DFT (r2SCAN) gives CsCl-type VRu (temp. 300 K) (remark: metallic, and in good metals electrons carry most of the heat; the lattice part leaves out scattering by electrons, so may be too high) a κph of 16 W m-1 K-1, a lattice contribution to thermal conductivity in the isotopically pure limit of 17 W m-1 K-1, a lattice thermal conductivity κL for 100 nm grains of 13 W m-1 K-1, a thermal diffusivity due to phonons of 5.6 mm²/s, a volumetric heat capacity at constant volume of 2.89 MJ/(m³ K) and an anharmonic linewidth/frequency (heat-capacity-weighted, %) of 1.1. DFT (r2SCAN) predicts that Ca2ZnP in Amm2 has a DOS at the Fermi level of 0.23 per eV per atom. PET-MAD-S 1.6+D3(BJ) (machine-learned potential) gives NaRhSe2 in R3m an atomic volume of 21.8 Å^3/atom. DFT (r2SCAN) predicts that lead cadmium neptunium oxide (PbCd2NpO6) in R3 has an energy above the convex hull of 52 meV atom⁻¹, a cohesive energy (E_coh) of 4.59 eV/atom, a D_calc of 8.41 g/cm³ and a DFT+SOC formation energy of -1.950 eV/atom. DFT (r2SCAN) predicts that niobium dioxide in I41/amd (remark: metallic, and in good metals electrons carry most of the heat) has a B/G ratio of 2.00, a compressional wave velocity of 7.56 km s⁻¹, a transverse elastic wave velocity vt of 4.15 km s⁻¹, an average sound speed v_avg of 4.62 km s⁻¹, a θD of 604 K and an amorphous limit of the lattice thermal conductivity of 1.7 W m-1 K-1. In experiments on NbO2 (tetragonal, I41/a), the longitudinal speed of sound is 7.877 km/s (298 K, Hill average from single-crystal constants, ultrasonic pulse), the transverse speed of sound is 4.069 km/s (298 K, Hill average from single-crystal constants, ultrasonic pulse) and the Debye temperature is 597.1 K (298 K, from elastic constants, Hill average from single-crystal constants, ultrasonic pulse). OFR2 gives intermetallic La3YAl8 in P3m1 a density of electronic states g(E) within roughly 0.4 eV on either side of the Fermi level of 0.599 states/eV per atom. r2SCAN+U predicts that CsTl2CeBr6 in P21/c has an energy above the convex hull of 31 meV atom⁻¹ and a D_calc of 4.69 g/cm³. r2SCAN+rVV10 gives cesium manganese vanadium selenide (Cs2MnVSe4) in Fddd a largest on-site spin moment (sphere-integrated) of 4.05 μB. derived from HSE06 and from an estimate of the branch point (r2SCAN) gives ordered MgGeAs0.5P1.5 in C2 a shifted branch-point energy relative to the conduction band minimum of -1.329 eV. HISS gives MnBiS2Br in C2/m (remark: not the ground state) a largest local spin magnetic moment μ_spin of 4.660 μB. DFT (PBEsol) predicts that ordered Zn0.25Cd0.75S0.5Te0.5 in Fmm2 has a bulk modulus B of 52 GPa. DFT (r2SCAN) predicts that SrP8N14 in Cmcm (at 600 K) has a phonon frequency below which 50% of the heat is carried for a grain size of 100 nm of 188 cm-1 and a phonon frequency below which 90% of the heat is carried for a grain size of 100 nm of 475 cm-1.